First-principles data

crystal & symmetry & system & theory & remark & result \\
\hline
CuH$_{2}$OCl & Pmma & - & GGA-PBEsol & - & Θ$_{D}$ (elastic) 244.9 K \\
Ca3Al11 & Immm & - & r2SCAN meta-GGA & - & modulus of rigidity (G) 33.6 GPa; elastic modulus (E) 85.5 GPa; Poisson ratio (ν) 0.27; density 2.45 g/cm³; bulk modulus under hydrostatic loading 62.1 GPa; Ranganathan–Ostoja-Starzewski anisotropy index 0.12 \\
Np2O4F & C2/m & - & r²SCAN+U & - & ħω_p 1.87 eV; r.m.s. Fermi speed 3.55 ×10⁵ m/s; bulk resistivity × electron mean free path 50.0 ×10⁻¹⁶ Ω m²; minimum plasma frequency 0.00 eV; maximum plasma energy ħω_p 3.22 eV; product of resistivity and electron mean free path along the most favourable axis 16.8 ×10⁻¹⁶ Ω m² \\
CsTaSiSe5 & P-1 & - & r²SCAN+rVV10 & - & Bader volume averaged over Cs sites 36.9 Å3; Bader volume averaged over Ta sites 13.6 Å3; Bader volume averaged over Si sites 8.2 Å3; Bader volume averaged over Se sites 33.8 Å3 \\
AsOBr & P4/nmm & - & DD-RSH-CAM & - & computed smallest direct gap 2.762 eV \\
BaLaCuS$_{3}$ (barium lanthanum copper sulfide) & Pnma & (100) surface, top layer S, then S (out of LaS), La (out of LaS) and Cu & r2SCAN meta-GGA & - & energy of occupied surface states above the valence band maximum 0.69 eV; scalar surface stress ½ Tr f (positive if tensile) 0.1 N/m \\
Ti$_{5}$ZnSb$_{3}$ (titanium zinc antimonide) & P6$_{3}$/mcm & - & r2SCAN meta-GGA & - & occupation n_5p per Sb atom 3.7; normalized first moment of the occupied Sb 5p projected density of states about E$_{F}$ -4.01 eV \\
Y-Pd-In compound Y$_{3}$Pd$_{2}$In & P4/mmm & - & r2SCAN meta-GGA & - & Bader volume averaged over Y sites 16.4 Å3; Bader volume averaged over Pd sites 28.1 Å3; Bader volume averaged over In sites 33.5 Å3 \\
amorphous In56Mg24Si20 oxide & - & - & r²SCAN+rVV10 & a learned potential made the glass & harmonic c$_{V}$ at 100 K 0.190 J/g·K; harmonic c$_{V}$ at 150 K 0.286 J/g·K; harmonic c$_{V}$ at 200 K 0.360 J/g·K; harmonic c$_{V}$ at 250 K 0.416 J/g·K; harmonic c$_{V}$ at 300 K 0.459 J/g·K; harmonic c$_{V}$ at 400 K 0.514 J/g·K \\
Be$_{6}$P$_{3}$N & Ia-3 & - & r2SCAN meta-GGA & - & V/N 11 Å³ per atom \\
Mg6Ir5Cu & Cmmm & - & r2SCAN meta-GGA & - & electronic DOS at the Fermi energy 0.47 per eV per atom \\
BaEuCu$_{2}$Se$_{2}$F$_{2}$ & P4mm & ε$_{biax}$ = +2% in the (001) plane & r2SCAN meta-GGA & - & total magnetic moment per atom 0.9 μ_B/atom \\
SrTiP2O8 & C2/c, #15 & - & SevenNet-0+D3(BJ) (machine-learned potential) & - & formation energy -2.8 eV/atom \\
Ba$_{3}$Al$_{4}$O$_{9}$ (barium aluminum oxide) & P-1 & - & r2SCAN meta-GGA & - & static dielectric constant ε$_{0}$ 9 \\
SrMg6Al2 & P4/mmm & - & rSCAN & doubtful & DOS near E$_{F}$ (about ±0.2 eV) 0.352 states/eV per atom \\
Mo3PtSe3STe4 & Cm & - & PET-MAD-S 1.6 (machine-learned potential) & - & transverse wave speed c$_{T}$ in a polycrystalline solid 2.032 km s⁻¹; Θ$_{D}$ (elastic) 237.0 K \\
C$_{8}$H$_{10}$Cd$_{2}$N$_{4}$O$_{10}$S & P-1 & - & r²SCAN+rVV10 & - & electron band mass 7.20 m_0 \\
LaNiRhSn2 & P4/nmm & - & r2SCAN meta-GGA & - & formation energy -0.7 eV/atom \\
Mg$_{3}$NbSbO$_{8}$ & R3m & - & r2SCAN meta-GGA & - & highest zone-center phonon frequency of the computed cell 862.5 1/cm; E$_{mix}$ (ref. Mg$_{3}$Sb$_{2}$O$_{8}$ and Mg$_{3}$Nb$_{2}$O$_{8}$, both R-3m) -0.784 meV/atom \\
Ca2HfNbN4 & P2/m & - & r2SCAN meta-GGA & - & width of the hyperbolic region 0.00 eV; average interband contribution to Im(ε) in the 800–2500 nm range 1.4 \\
GeSe monolayer contacted by VSe$_{2}$ & - & - & r²SCAN+rVV10 & - & rigid work of separation 0.374 J/m2; interlayer distance 3.208 angstrom; work function Φ of the contact 5.236 eV; vacuum-level shift ΔE$_{vac}$ upon sheet adsorption -0.242 eV \\
CaPd2SiP & I4mm & +1% uniaxial strain along [100], other dimensions held & GGA-PBEsol & - & DOS near E$_{F}$ (about ±0.2 eV) 0.450 states/eV per atom; energy difference ΔE with respect to the unstrained lattice 0.933 meV/atom; uniaxial normal stress (compression negative) 1.852 GPa \\
In2Ga5N5Sb2 & R3m & - & GGA-PBEsol & - & DOS near E$_{F}$ (about ±0.4 eV) 0.179 states/eV per atom \\
Mn$_{2}$FeAuN (manganese iron gold nitride) & P4/mmm & - & r2SCAN meta-GGA & - & wavelength at the reflectance minimum 450 nm; R at the reflectance dip 39 % \\